First-principles data

r2SCAN run on Sr₂Cu₇ intermetallic (R3̄m) finished: energy above hull = 56 meV/atom, cohesive energy = 3.43 eV/atom, states at Fermi level = 0.41 per eV per atom, unenhanced Sommerfeld coefficient = 8.73 mJ/(mol K²), density = 6.83 g/cm³
r2SCAN run on Sr₂Au₃Ga intermetallic (Fmmm) finished: energy above hull = 16 meV/atom, cohesive energy = 3.53 eV/atom, states at Fermi level = 0.57 per eV per atom, unenhanced Sommerfeld coefficient = 8.10 mJ/(mol K²), density = 9.11 g/cm³, formation energy with spin-orbit coupling = -0.751 eV/atom